Computed values

Within PBEsol, tetragonal Co2Hf3Nb in P4/mmm is found to have a cell volume V of 98.62 Å³ and a number of formula units Z of 1. tetragonal AuPt in P4/mmm was studied in PBE, where its unit-cell volume (2 atoms) equals 33.42 Å³. Within r2SCAN+rVV10, monoclinic Cl2GdI in C2/m is found to have a volume of the unit cell of 563.2 Å³ and a number of formula units Z of 4. Within PBE, orthorhombic STi in Cmcm is found to have a conventional cell volume (Z = 4) of 118.9 Å³. Mg2SnSe4 in I-42m was studied in HSE06, where its cell volume V equals 406.8 Å³ and its number of formula units Z equals 2. Within r2SCAN, tetragonal Ge2Ru2Sr in I4/mmm is found to have a unit-cell volume of 192.7 Å³ and a number of atoms in the cell of 10. Within r2SCAN+rVV10, PbCl4 in C2/c is found to have a volume of the unit cell of 589.6 Å³ and a number of formula units Z of 4. Within PBE+U, orthorhombic AuCrNa4O5 in Cmcm is found to have a volume of the conventional unit cell of 601.9 Å³ and a number of atoms in the cell of 44. HfNbC in R3m was studied in PET-MAD-S 1.6 (machine-learned potential), where its volume of the unit cell (hexagonal axes) equals 136.2 Å³, its number of formula units Z equals 3 and its volume per atom equals 15.13 Å³. Within PBEsol, triclinic Ag3O4V in P-1 (remark: doubtful: it relaxed to a cell whose proportions differ from the given one's by over 8%) is found to have a unit-cell volume of 223.6 Å³ and a number of atoms in the cell of 16. Within PBE, tetragonal Br5CoCs3 in I4/mcm is found to have a volume of the unit cell (Z = 4) of 1499 Å³ and a volume per atom of 41.63 Å³. Within MACE-MPA-0 (machine-learned potential), Zr3Co2NiSi3 in P3m1 is found to have a cell volume V (Z = 1) of 150.8 Å³.